Calculated properties

- YCu6O8Cl [Fm-3m]: r2SCAN meta-GGA (remark: metallic, and in good metals electrons carry most of the heat) bulk-to-shear modulus ratio 2.87, speed of sound (longitudinal) 6.51 km/s, S-wave velocity V$_{S}$ 3.17 km/s, average elastic wave velocity v$_{m}$ 3.56 km/s, θ$_{D}$ 462 K, κ$_{L}$,min 1.4 W/m·K
- monoclinic BiMnS$_{2}$Br [C2/m, #12]: r2SCAN meta-GGA bulk-to-shear modulus ratio 1.64, speed of sound (longitudinal) 3.63 km/s, S-wave velocity V$_{S}$ 2.11 km/s, average elastic wave velocity v$_{m}$ 2.34 km/s, θ$_{D}$ 242 K, κ$_{L}$,min 0.53 W/m·K
- tetragonal MgIrSn$_{4}$ [I4/mcm, #140]: r2SCAN meta-GGA (remark: metallic, and in good metals electrons carry most of the heat) bulk-to-shear modulus ratio 4.20, speed of sound (longitudinal) 3.35 km/s, S-wave velocity V$_{S}$ 1.43 km/s, average elastic wave velocity v$_{m}$ 1.61 km/s, θ$_{D}$ 170 K, κ$_{L}$,min 0.44 W/m·K
- DyPtIn [P-62m]: r2SCAN meta-GGA (remark: metallic, and in good metals electrons carry most of the heat) bulk-to-shear modulus ratio 3.20, speed of sound (longitudinal) 3.61 km/s, S-wave velocity V$_{S}$ 1.69 km/s, average elastic wave velocity v$_{m}$ 1.91 km/s, θ$_{D}$ 204 K, κ$_{L}$,min 0.50 W/m·K
- rhombohedral Zr$_{2}$FeAl$_{3}$ [R-3m, #166]: r2SCAN meta-GGA (remark: metallic, and in good metals electrons carry most of the heat) bulk-to-shear modulus ratio 1.43, speed of sound (longitudinal) 6.75 km/s, S-wave velocity V$_{S}$ 4.06 km/s, average elastic wave velocity v$_{m}$ 4.49 km/s, θ$_{D}$ 520 K, κ$_{L}$,min 1.3 W/m·K
- tetragonal La$_{2}$IrO$_{5}$ [I4/m, #87]: r2SCAN meta-GGA (remark: metallic, and in good metals electrons carry most of the heat) bulk-to-shear modulus ratio 2.21, speed of sound (longitudinal) 5.34 km/s, S-wave velocity V$_{S}$ 2.84 km/s, average elastic wave velocity v$_{m}$ 3.17 km/s, θ$_{D}$ 383 K, κ$_{L}$,min 1.0 W/m·K
- tetragonal La$_{2}$AgGa$_{7}$ [P-4m2, #115]: r2SCAN meta-GGA (remark: metallic, and in good metals electrons carry most of the heat) bulk-to-shear modulus ratio 1.95, speed of sound (longitudinal) 4.28 km/s, S-wave velocity V$_{S}$ 2.36 km/s, average elastic wave velocity v$_{m}$ 2.63 km/s, θ$_{D}$ 287 K, κ$_{L}$,min 0.67 W/m·K
- tetragonal Cu$_{4}$AgAu$_{5}$ [P4/mmm, #123]: r2SCAN meta-GGA (remark: metallic, and in good metals electrons carry most of the heat) bulk-to-shear modulus ratio 5.16, speed of sound (longitudinal) 3.57 km/s, S-wave velocity V$_{S}$ 1.40 km/s, average elastic wave velocity v$_{m}$ 1.59 km/s, θ$_{D}$ 191 K, κ$_{L}$,min 0.58 W/m·K